First-principles data

[HSE] Sr2CaBN3 (P4/mmm): unit cell volume = 116.4 Å³, number of formula units Z = 1, volume per atom = 16.62 Å³
[GGA-PBE] Hf5ZrAlGaN2 (Cm): unit cell volume = 337.6 Å³, number of atoms in the cell = 20
[r²SCAN] K4H3Br (Pmmm, #47): volume of the conventional unit cell = 218.3 Å³, number of formula units Z = 1
[r2SCAN+rVV10] Cs2HgF4 (I4/mmm): cell volume = 304.8 Å³, number of atoms in the cell = 14, volume per atom = 21.77 Å³
[r²SCAN] SrBiNbO5 (P21/c, #14): unit cell volume (Z = 8) = 910.7 Å³, volume per atom = 14.23 Å³
[HSE] ZnAg2SnS4 (I222): conventional cell volume (Z = 2) = 382.5 Å³
[BEEF-vdW] OsPt2 (P-3m1): volume of the conventional unit cell = 45.96 Å³, number of atoms in the cell = 3
[rev-vdW-DF2] BaCu (P63/mmc, #194): cell volume = 276.4 Å³, number of atoms in the cell = 8
[OFR2] RbGeP (R3m): unit cell volume (hexagonal axes, 9 atoms) = 237.3 Å³
[r²SCAN] Pt2AuCu5 (I4/mmm, #139): conventional cell volume = 213.5 Å³, number of formula units Z = 2, volume per atom = 13.34 Å³
[r²SCAN] Cs2AgGaCl6 (Fm-3m, #225): unit cell volume = 1085 Å³, number of atoms in the cell = 40
[SCAN+rVV10] CsKPdH6 (F-43m, #216): unit cell volume (36 atoms) = 624.6 Å³
[r2SCAN+rVV10] BaSiTeO6 (P312, #149): unit cell volume (Z = 1) = 124.2 Å³, volume per atom = 13.80 Å³
[r2SCAN+SOC] Hf3C2N (P-3m1): unit cell volume (6 atoms) = 73.19 Å³
[PET-OMAD-S (machine-learned potential)] Zr2Ta2NbCo (C2/m, #12): conventional cell volume (12 atoms) = 217.6 Å³, volume per atom = 18.13 Å³
[r²SCAN] Pd8Au2Te (C2/m, #12): volume of the conventional unit cell = 350.3 Å³, number of formula units Z = 2
[GGA-PBEsol] Nb6Pt7 (R-3m, #166): unit cell volume (hexagonal axes) = 638.0 Å³, number of atoms in the cell = 39, volume per atom = 16.36 Å³
[r²SCAN] Mg3Y2Au4 (P-3m1): conventional cell volume = 189.4 Å³, number of atoms in the cell = 9
[r²SCAN] MgCdHgS3 (Cm, #8): cell volume (12 atoms) = 295.7 Å³
[HSE] Cu2Zn3 (R-3m, #166): unit cell volume (hexagonal axes, 15 atoms) = 199.6 Å³
[r²SCAN] ErAuSn (P63mc, #186): cell volume = 139.9 Å³, number of formula units Z = 2
[GGA-PBEsol] Nb2WTiO8 (Pm, #6): unit-cell volume (Z = 1) = 134.3 Å³, volume per atom = 11.19 Å³
[r²SCAN] SrFeIrP2 (I-4m2): conventional cell volume = 181.7 Å³, number of formula units Z = 2
[MACE-MPA-0 (machine-learned potential)] SrLaRu (Cmcm, #63): cell volume = 392.4 Å³, number of atoms in the cell = 12